Computed values

Q: What does r2SCAN meta-GGA give for Sn5HgIr4TaSc4Li5 [I-4]?
A: The unit cell volume is 679.6 Å³ and the number of formula units Z is 2.

Task: estimate the r²SCAN+rVV10 result for Mg4As2O [Pnma].
Answer: cell volume V 564.5 Å³, number of atoms in the cell 28 and volume per atom 20.16 Å³

Task: estimate the WC result for BiCu2Hg [Pmmn].
Answer: unit cell volume 154.9 Å³ and number of atoms in the cell 8

Q: What does r2SCAN meta-GGA give for CrTaP [P-62m]?
A: The unit cell volume (9 atoms) is 118.3 Å³ and the volume per atom is 13.14 Å³.